- monoclinic (CNCl)₂(C₂Cl₆) (C2/m, #12): r2SCAN+D4 cell volume V 673.1 Å³, number of atoms in the cell 28, volume per atom 24.04 Å³
- cubic MnIr₃ (Pm-3m, #221): OFR2 unit cell volume 54.38 Å³, number of formula units Z 1
- hexagonal TlAlCO (P6₃mc, #186): r²SCAN volume of the unit cell 107.3 Å³, number of atoms in the cell 8
- Li2GeWO6 (C2): r²SCAN volume of the unit cell (20 atoms) 211.2 Å³, volume per atom 10.56 Å³
- LaPt2Si2 (I4/mmm): PBE cell volume V 189.2 Å³, number of formula units Z 2, volume per atom 18.92 Å³
- orthorhombic NbNi (Pmma, #51): PET-OMat-S (machine-learned potential) cell volume V (4 atoms) 57.52 Å³
- HfZrS2Se2 (P-3m1): r2SCAN+rVV10 unit cell volume 143.9 Å³, number of formula units Z 1, volume per atom 23.99 Å³
- cubic PdBeSi (F-43m, #216): r²SCAN unit cell volume (12 atoms) 169.8 Å³